compound, functional, remark, result
InGaAs2(001) covered by platinum silicide, r2SCAN with HSE06 band edges, this method failed a lab check: a barrier's change between two contacts on one III–V crystal; this method failed a lab check: a barrier's change between two nitrides or other such compounds on Si or Ge, E_c − E_F at the interface 0.06 eV; E_F − E_v at the interface 0.46 eV
3C-SiC(100) covered by niobium monoxide, r2SCAN with HSE06 band edges, this method failed its lab check, E_c − E_F at the interface -0.25 eV; E_F − E_v at the interface 2.47 eV
Fm-3m Ir(111) on Imm2 SrSi6N8(010), r2SCAN+rVV10 with HSE06 band edges, this method failed a lab check: a barrier's change between two metals on one substrate, E_c − E_F at the interface 3.22 eV; E_F − E_v at the interface 1.22 eV
film of titanium trialuminide (001) on thulium oxyiodide (001), r2SCAN+rVV10 with HSE06 band edges, this method failed a lab check: a barrier's change between two metals on one substrate; 4f levels left out, E_c − E_F at the interface 0.824 eV; E_F − E_v at the interface 3.19 eV
P63/mmc Sr(0001) on F-43m ZnS(110), r2SCAN+rVV10 with HSE06 band edges, this method failed a lab check: a barrier's change between two metals on one substrate, E_c − E_F at the interface 0.763 eV; E_F − E_v at the interface 2.64 eV
a-Y2O3 on a monolayer molybdenum ditelluride substrate, r2SCAN with hybrid band edges, a learned potential made the glass; this method failed its lab check, CBO (Y2O3 relative to MoTe2) 2.704 eV; VBO (MoTe2 relative to Y2O3) 1.387 eV
silicon(111) covered by iridium oxide, r2SCAN with HSE06 band edges, this method failed its lab check, E_c − E_F at the interface 0.56 eV; E_F − E_v at the interface 0.55 eV
AlGaAs2(001) covered by aluminum, r2SCAN with HSE06 band edges, this method failed a lab check: a barrier's change between two contacts on one III–V crystal; this method failed a lab check: a barrier's change between two nitrides or other such compounds on Si or Ge, E_c − E_F at the interface 0.93 eV; E_F − E_v at the interface 0.81 eV
film of indium monotelluride (111) on molybdenum trioxide (100), r2SCAN+rVV10 with HSE06 band edges, this method failed a lab check: a barrier's change between two metals on one substrate, E_c − E_F at the interface 0.28 eV; E_F − E_v at the interface 2.92 eV
monolayer SnS2 on AuAl2(111), r2SCAN+rVV10 with HSE06 band edges, "the sheet didn't stay whole; this method failed a lab check: a barrier's change between two contacts, against spectra", E_c − E_F at the interface 0.368 eV; E_F − E_v at the interface 2.10 eV
zinc oxide (10-10) covered by VNi3, r2SCAN with HSE06 band edges, this method failed its lab check, E_c − E_F at the interface -0.05 eV; E_F − E_v at the interface 2.55 eV
SiGe(110) covered by titanium disilicide, r2SCAN with HSE06 band edges, -, E_c − E_F at the interface 0.691 eV; E_F − E_v at the interface 0.343 eV
germanium(110) covered by Nb2AlC, r2SCAN with HSE06 band edges, this method failed its lab check, E_c − E_F at the interface 0.40 eV; E_F − E_v at the interface 0.25 eV
film of tantalum carbide (100) on SrP(10-10), r2SCAN+rVV10 with HSE06 band edges, this method failed a lab check: a barrier's change between two metals on one substrate, E_c − E_F at the interface 0.33 eV; E_F − E_v at the interface 0.81 eV
Na(110) on Sr-ended SrHfO3(010) (orthorhombic perovskite structure), r2SCAN+rVV10 with HSE06 band edges, -, E_c − E_F at the interface 1.86 eV
film of Nb3Al2C(110) on cubic hafnium oxide (110), r2SCAN+rVV10 with HSE06 band edges, this method failed a lab check: a barrier's change between two metals on one substrate, E_c − E_F at the interface 1.22 eV; E_F − E_v at the interface 4.21 eV
film of titanium disilicide (111) (Fddd) on monoclinic alumina(100), r2SCAN+rVV10 with HSE06 band edges, this method failed a lab check: a barrier's change between two metals on one substrate, E_c − E_F at the interface 2.94 eV; E_F − E_v at the interface 3.70 eV
Pm-3n W(100) on Fm-3m Cs2TeBr6(100), r2SCAN+rVV10 with HSE06 band edges, this method failed a lab check: a barrier's change between two metals on one substrate, E_c − E_F at the interface 1.02 eV; E_F − E_v at the interface 1.42 eV
"film of rhenium(10-11) on RbLaO2(10-14), fit 2", r2SCAN+rVV10 with HSE06 band edges, this method failed a lab check: a barrier's change between two metals on one substrate, E_c − E_F at the interface 1.34 eV; E_F − E_v at the interface 3.40 eV
"silicon(100) covered by nickel disilicide, with Te segregated at the interface", r2SCAN with HSE06 band edges, this method failed its lab check, E_c − E_F at the interface -0.07 eV; E_F − E_v at the interface 1.19 eV
film of rhodium monotelluride (10-10) on Ba2ZnAs2(010), r2SCAN+rVV10 with HSE06 band edges, this method failed a lab check: a barrier's change between two metals on one substrate, E_c − E_F at the interface 0.90 eV; E_F − E_v at the interface 0.22 eV
film of NdGa2(10-11) on Cs2PtC2(10-10), r2SCAN+rVV10 with HSE06 band edges, this method failed a lab check: a barrier's change between two metals on one substrate; 4f levels left out, E_c − E_F at the interface 1.36 eV; E_F − E_v at the interface 0.157 eV
a-AlBO3 on an indium arsenide substrate, r2SCAN with hybrid band edges, a learned potential made the glass; this method failed its lab check, CBO (AlBO3 relative to InAs) 4.861 eV; VBO (InAs relative to AlBO3) 3.383 eV
zinc oxide (0001) covered by cobalt monophosphide, r2SCAN with HSE06 band edges, this method failed its lab check, E_c − E_F at the interface 0.24 eV; E_F − E_v at the interface 2.26 eV